{"formula": "Ca5VO6", "sg": "C2/m", "xc": "r2SCAN+rVV10", "net magnetic moment per formula unit [μB]": 0.00}
{"formula": "iron silver selenide (Fe₅AgSe₂)", "sg": "Amm2, No. 38", "xc": "r2SCAN+rVV10", "remark": "the magnetic order is undecided", "net moment [μB/formula unit]": 0.00}
{"formula": "ThCuPO", "sg": "P4/nmm", "xc": "r2SCAN+rVV10", "total magnetic moment [μB per formula unit]": 0.00}
{"formula": "Sr3Fe2O5", "sg": "Immm", "xc": "r2SCAN+U", "total magnetic moment per formula unit [μB]": 0.00}
{"formula": "sodium vanadium oxide (NaVO₃)", "sg": "Pm, No. 6", "xc": "r2SCAN meta-GGA", "net magnetic moment per formula unit [μB]": 0.00}
{"formula": "sodium cadmium manganese chloride (Na₂CdMnCl₆)", "sg": "R3, No. 146", "xc": "r2SCAN+U", "total spin moment [μB per formula unit]": 0.00}
{"formula": "C₁₂N₂Br₂F₈", "sg": "P2₁/c, No. 14", "xc": "r2SCAN+D4", "magnetic moment [μB per formula unit]": 0.00}
{"formula": "ThPbOSe₂", "sg": "P4/nmm, No. 129", "xc": "r2SCAN+rVV10", "total spin moment [μB/formula unit]": 0.00}
{"formula": "O₂SnF₅", "sg": "C2, No. 5", "xc": "r2SCAN+rVV10", "net moment per formula unit [μB]": 1.00}
{"formula": "copper cobalt tin sulfide (Cu₆CoSnS₈)", "sg": "F4̄3m, No. 216", "xc": "r2SCAN meta-GGA", "net magnetic moment [μB/formula unit]": 1.57}
{"formula": "yttrium scandium oxide (Y₃Sc₅O₁₂)", "sg": "Pm, No. 6", "xc": "r2SCAN meta-GGA", "net magnetic moment [μB/formula unit]": 0.00}
{"formula": "Cr2PtBC", "sg": "Cmcm", "xc": "DFT (PBE)", "net moment [μB/formula unit]": 0.37}
{"formula": "ErPO₄", "sg": "I4₁/amd, No. 141", "xc": "HISS", "remark": "other calculations of this phase find no net moment", "total magnetic moment [μB per formula unit]": 3.0}
{"formula": "NaMg4Ag5", "sg": "P4/mmm", "xc": "r2SCAN meta-GGA", "magnetic moment [μB per formula unit]": 0.00}
{"formula": "intermetallic Ti₂Au₃", "sg": "C2/m, No. 12", "xc": "DFT (PBEsol)", "remark": "another spin order may be lower", "net magnetic moment [μB/formula unit]": 1.35}
{"formula": "intermetallic SmLu", "sg": "Fd3̄m, No. 227", "xc": "r2SCAN meta-GGA", "remark": "4f moments left out", "magnetic moment [μB/formula unit]": 0.00}
{"formula": "Al₂Mg₂SbN₅", "sg": "Pna2₁, No. 33", "xc": "r2SCAN+rVV10", "magnetic moment [μB/formula unit]": 0.00}
{"formula": "sodium calcium manganese silicide (NaCa₃Mn₈Si₈)", "sg": "P4/mmm, No. 123", "xc": "r2SCAN meta-GGA", "net moment [μB per formula unit]": 0.00}
{"formula": "pyrope (Al₂Mg₃Si₃O₁₂)", "xc": "r2SCAN meta-GGA", "total magnetic moment per formula unit [μB]": 0.00}
{"formula": "cesium lutetium fluoride (Cs₂LuF₅)", "sg": "Imm2, No. 44", "xc": "r2SCAN meta-GGA", "magnetic moment [μB per formula unit]": 0.00}
{"formula": "Hf2Se", "sg": "Pnnm", "xc": "r2SCAN+rVV10", "total magnetic moment [μB per formula unit]": 0.00}
{"formula": "Pd5PtSn3", "sg": "P63/mcm", "xc": "r2SCAN meta-GGA", "magnetic moment [μB per formula unit]": 0.00}
{"formula": "indium selenide (In₂Se₅)", "sg": "C2/c, No. 15", "xc": "HSE06+D3", "net moment [μB/formula unit]": 0.00}
{"formula": "Cu8PdAl15O32", "sg": "C2/m", "xc": "r2SCAN+U", "remark": "the magnetic order is undecided", "magnetic moment [μB/formula unit]": 7.00}